With DFT-r2SCAN, we obtain for GeLaPd₂Si in I4mm an ω_p of 5.11 eV, an rms band velocity at the Fermi level of 6.19 ×10⁵ m/s, a figure of merit ρ_0λ of 12.3 ×10⁻¹⁶ Ω m², a lowest plasma frequency ω_p of 4.46 eV, a largest principal value of ω_p of 6.20 eV and a product of resistivity and electron mean free path along the most favourable axis of 8.72 ×10⁻¹⁶ Ω m².
With DFT-r2SCAN, we obtain for BaGaMg₂Si in I4mm an ω_p of 3.68 eV, an rms band velocity at the Fermi level of 6.50 ×10⁵ m/s, a figure of merit ρ_0λ of 24.3 ×10⁻¹⁶ Ω m², a lowest plasma frequency ω_p of 2.83 eV, a largest principal value of ω_p of 4.04 eV and a product of resistivity and electron mean free path along the most favourable axis of 21.2 ×10⁻¹⁶ Ω m².
Calculations on NiCuAs6 in C2/m with DFT-r2SCAN yield an ω_p of 3.37 eV, an rms band velocity at the Fermi level of 4.18 ×10⁵ m/s, a figure of merit ρ_0λ of 19.5 ×10⁻¹⁶ Ω m², a lowest plasma frequency ω_p of 3.17 eV, a largest principal value of ω_p of 3.51 eV and a product of resistivity and electron mean free path along the most favourable axis of 17.7 ×10⁻¹⁶ Ω m².
Calculations on Co₃IrSc₂ in R3̄m with DFT-r2SCAN yield an ω_p of 3.58 eV, an rms band velocity at the Fermi level of 3.14 ×10⁵ m/s, a figure of merit ρ_0λ of 13.9 ×10⁻¹⁶ Ω m², a lowest plasma frequency ω_p of 3.49 eV, a largest principal value of ω_p of 3.62 eV and a product of resistivity and electron mean free path along the most favourable axis of 13.7 ×10⁻¹⁶ Ω m².
Calculations on Pd2CuGa6 in P-3m1 with DFT-r2SCAN yield an ω_p of 7.24 eV, an rms band velocity at the Fermi level of 10.6 ×10⁵ m/s, a figure of merit ρ_0λ of 10.3 ×10⁻¹⁶ Ω m², a lowest plasma frequency ω_p of 5.91 eV, a largest principal value of ω_p of 7.82 eV and a product of resistivity and electron mean free path along the most favourable axis of 9.02 ×10⁻¹⁶ Ω m².
With DFT-r2SCAN, we obtain for AgIn₃IrPdY₃ in P6̄ an ω_p of 3.45 eV, an rms band velocity at the Fermi level of 4.38 ×10⁵ m/s, a figure of merit ρ_0λ of 21.1 ×10⁻¹⁶ Ω m², a lowest plasma frequency ω_p of 2.67 eV, a largest principal value of ω_p of 4.64 eV and a product of resistivity and electron mean free path along the most favourable axis of 12.4 ×10⁻¹⁶ Ω m².
With r²SCAN+rVV10, we obtain for HfNb₂Se₆ in C2/m an ω_p of 2.33 eV, an rms band velocity at the Fermi level of 4.13 ×10⁵ m/s, a figure of merit ρ_0λ of 39.0 ×10⁻¹⁶ Ω m², a lowest plasma frequency ω_p of 0.86 eV, a largest principal value of ω_p of 3.13 eV and a product of resistivity and electron mean free path along the most favourable axis of 23.8 ×10⁻¹⁶ Ω m².
With DFT-r2SCAN, we obtain for AgHf₂ in I4/mmm an ω_p of 3.68 eV, an rms band velocity at the Fermi level of 5.35 ×10⁵ m/s, a figure of merit ρ_0λ of 20.9 ×10⁻¹⁶ Ω m², a lowest plasma frequency ω_p of 3.46 eV, a largest principal value of ω_p of 3.78 eV and a product of resistivity and electron mean free path along the most favourable axis of 19.3 ×10⁻¹⁶ Ω m².